| Crystal | Space group | Case | Method | Remark | Result |
|---|---|---|---|---|---|
| RuCoAl2 | Pmm2, orthorhombic | neutral C_i defect, 24 atoms per supercell | HISS | - | density of states within about 0.4 eV of the Fermi level 0.204 states/eV per atom |
| Ba2Ti6O13 | C2/m, monoclinic | - | r²SCAN+U | - | nearest neighbours (Ti–O) 1.79 Å; nearest neighbours (Ba–O) 2.73 Å |
| Pd3VSe4 | P-43m, cubic | - | r²SCAN+rVV10 | - | field gradient Vzz (V) 0.00 ×10²¹ V/m²; field gradient Vzz (Se) -16.6 ×10²¹ V/m²; field gradient's asymmetry (Se) 0.00 |
| amorphous Al2SiO5 | - | - | r²SCAN+rVV10 | a learned potential made the glass; this method failed its lab check; its conductivities tend to be low | Allen-Feldman thermal conductivity at 300 K 1.27 W/(m K); thermal diffusivity at 300 K 0.559 mm²/s |